Computed values

[r2SCAN+rVV10] ZnPt3O8 (space group R-3m): ΔH_f = -0.64 eV per atom
[DFT (r2SCAN)] Pd2Pt3Zn3 (space group Immm): ΔH_f = -0.48 eV per atom
[MACE-MPA-0 (machine-learned potential)] Ba2Ir2Al7Tl (space group P2/m, No. 10): ΔH_f = -0.38 eV per atom
[DFT (r2SCAN)] Ga2Ge (space group P2/m, No. 10): ΔH_f = 0.07 eV per atom
[r2SCAN+rVV10] C22H12Br2N2O2 (space group Pc, No. 7): ΔH_f = 0.06 eV per atom
[hybrid DFT (HSE06)] HfMo2O (space group Cmmm): ΔH_f = -0.55 eV per atom
[DFT (r2SCAN)] CaAc2H8 (space group Immm): ΔH_f = -0.67 eV per atom
[DFT (r2SCAN)] LiMgCdF6 (space group P42nm, No. 102): ΔH_f = -2.73 eV per atom
[r2SCAN+rVV10] Au2GaAlSe4 (space group I-4, No. 82): ΔH_f = -0.44 eV per atom
[r2SCAN+rVV10] CdIn2SnP4 (space group I-42m, No. 121): ΔH_f = -0.26 eV per atom
[BEEF-vdW] WMo2STe4Se (space group Cm): ΔH_f = -0.34 eV per atom
[hybrid DFT (HSE06)] BaZrAs2O8 (space group C2/m): ΔH_f = -2.33 eV per atom
[DFT (r2SCAN)] GaBiS2 (space group C2/c, No. 15): ΔH_f = -0.51 eV per atom
[DFT (r2SCAN)] Cd3Sc3As3SeS2 (space group Cm, No. 8): ΔH_f = -1.00 eV per atom
[DFT (r2SCAN)] Zn2WO5 (space group P21212, No. 18): ΔH_f = -1.92 eV per atom
[DFT (r2SCAN)] InAl4P3Sb2 (space group R3m): ΔH_f = -0.43 eV per atom
[DFT (r2SCAN)] LuWO4Cl (space group P4/nmm): ΔH_f = -2.79 eV per atom
[DFT (LDA)] Nb2CrMn (space group Fm-3m): ΔH_f = -0.05 eV per atom
[DFT (r2SCAN)] CaEuZn2Ge2 (space group P-3m1): ΔH_f = -0.64 eV per atom
[r2SCAN+rVV10] Sr6As3N (space group P21/c, No. 14): ΔH_f = -1.18 eV per atom
[DFT (r2SCAN)] Sc4Pt2Zn (space group R-3m): ΔH_f = -0.93 eV per atom
[DFT (PBEsol)] Ag2ZnAsSeS3 (space group Cc, No. 9): ΔH_f = -0.17 eV per atom
[r2SCAN0] Y8Sc7InO24 (space group P-1): ΔH_f = -3.79 eV per atom
[hybrid DFT (HSE06)] W2Al (space group I4/mmm, No. 139): ΔH_f = 0.03 eV per atom